When rhombohedral Fe$_8$MnLa$_3$ [#160] is calculated with DFT-r2SCAN, the states at the Fermi level per eV per atom of its element (La 5d) is 0.40, the states at the Fermi level per eV per atom of its element (La 4f) is 0.073, the states at the Fermi level per eV per atom of its element (Mn 3d) is 0.24 and the states at the Fermi level per eV per atom of its element (Fe 3d) is 0.63.
When a H$_\text{i}$ center in triclinic Y$_2$SrSi$_3$O$_{10}$ [#2] is calculated with DFT-HSE06, the transition level above valence band (+1/-1) is 4.55 eV and the transition level below conduction band (+1/-1) is 2.26 eV.
When hexagonal Rh$_6$CaP$_4$ [#187] is calculated with DFT-r2SCAN, the states at the Fermi level per eV per atom of its element (Ca 3d) is 0.19, the states at the Fermi level per eV per atom of its element (Rh 4d) is 0.60 and the states at the Fermi level per eV per atom of its element (P 3p) is 0.27.
We ran r2SCAN+U+rVV10 on monoclinic MnIBr [#14] and found that its net moment is 0.00 μB per atom.